Computed values

r2SCAN+U+rVV10 predicts that K2AgMnBr6 in P21/c has a magnetic moment of 0.40 μB/atom. r2SCAN+rVV10 gives triclinic Bi3VO7 in P-1, #2 an average volume per atom of 15.0 A^3/atom. r²SCAN predicts that rhombohedral CaB9N in R-3m, #166 has a magnitude of CQ(N) of 3.36 MHz and a maximum nitrogen nuclear quadrupole resonance (NQR) frequency of 2.52 MHz. SOGGA11 gives cubic Ca3InO in Pm-3m, #221 a density of states N(E) averaged over approximately EF ± 0.4 eV of 0.548 states/eV per atom. r²SCAN predicts that tetragonal ordered Hf0.5Ti0.5N in P4/mmm, #123 has an a-axis thermal pressure coefficient at 300 K of 6.2 MPa/K, a thermal pressure slope ∂Pth/∂T along b at 300 K of 6.2 MPa/K and a temperature derivative of thermal pressure in the c direction at 300 K of 5.0 MPa/K. r²SCAN gives trigonal Ni2GaAl2 in P-3m1, #164 a formation enthalpy of -0.56 eV/atom. PBEsol on HSE06 bands + SOC predicts that tetragonal ordered In0.5Ga0.5N in P-4m2, #115 has a 300 K ab-plane hole mobility μh of 133.2 cm² V⁻¹ s⁻¹, a hole mobility along the c axis at 300 K of 108.8 cm² V⁻¹ s⁻¹, a ⟨μh⟩ in the strained plane (300 K) of 121.0 cm² V⁻¹ s⁻¹ and a hole mobility μ⊥ at 300 K (perpendicular to the strain plane) of 133.2 cm² V⁻¹ s⁻¹. r2SCAN+U predicts that monoclinic Na2Mn(SO4)2 in C2/c, #15 (remark: has imaginary modes) has a min. phonon freq. (imag. as negative) of -19 cm⁻¹, a high-frequency edge of the phonon DOS of 1215 cm⁻¹ and a highest long-wavelength LO phonon frequency ωLO of 1215 cm⁻¹.